Calculated properties

We ran DFT (PBE) on LaGdFeSi₂ (C2/m) and found that its magnetic moment is 0.00 μB per atom.
We ran r2SCAN meta-GGA on Ba₃UO₆ (Fm3̄m) and found that its magnetic moment is 0.00 μB per atom.
When Cs₂AgCuF₆ (Fm3̄m) is calculated with HSE06 hybrid DFT, the magnetic moment is 0.00 μB per atom.
We ran r2SCAN meta-GGA on KCuZnS₂ (I4̄m2) and found that its magnetic moment is 0.00 μB per atom.
We ran r2SCAN meta-GGA on CaAuAs (P63/mmc) and found that its magnetic moment is 0.00 μB per atom.
When 1T-zirconium ditelluride is calculated with r²SCAN+rVV10, the magnetic moment is 0.00 μB per atom.
We ran r²SCAN+rVV10 on LiDy₃C (Pm3̄m) (remark: 4f moments left out) and found that its magnetic moment is 0.00 μB per atom.
We ran r2SCAN meta-GGA on CsCr₃OS₄ (C2/m) and found that its magnetic moment is 0.00 μB per atom.